Computed values

the (0001) SrMg2N2 surface (space group #164) was studied in r2SCAN, where its γ_surf equals 1.06 J/m².